BeGeAsP (I2_12_12_1) by r2SCAN meta-GGA -> effective electron mass in the b direction 0.32 m_e, electron effective mass m_e* along the a direction 0.34 m_e, electron mass parallel to the c-axis 0.76 m_e